Computed values

formula  space group  theory  result
tetragonal Mo2N  -  DFT (r2SCAN)  root mean square Fermi velocity 4.37 10⁵ m/s
Zn3BeSe4  P-43m  HSE06 with spin-orbit coupling where it matters, over all directions  conduction-band effective mass 0.17 m0
LaY4Cd  P4/mmm  hybrid DFT (HSE06)  lowest zone-center optical phonon frequency (negative if imaginary) 46.94 1/cm
RbKSn2As2  P3m1  r2SCAN+rVV10  Rb 4p orbital occupancy per atom 6.0; occupied Rb 4p band center relative to the valence band maximum -12.34 eV; K 3p orbital occupancy per atom 6.0; occupied K 3p band center relative to the valence band maximum -14.86 eV; Sn 5s orbital occupancy per atom 1.6; occupied Sn 5s band center relative to the valence band maximum -6.68 eV
CuCd(AsO4)(OH)  Pnma  r2SCAN+U  calculated minimum direct band gap 2.16 eV
Y4In3(BAs2O8)(AsO4)6  I-42m  B3LYP  cell volume per atom 13 Å³/atom
Sr3Ca2Mg  Cmmm  DFT (r2SCAN)  product of resistivity and electron mean free path along the least favourable axis 32.8 ×10⁻¹⁶ Ω m²
I4/m Nb5Se4(100) on R-3m PdCoO2(01-12)  -  r2SCAN+rVV10  work of separation per unit area 0.99 J m⁻²; minimum distance across the interface d_min 2.06 Å; work function difference (film minus the substrate) -0.95 eV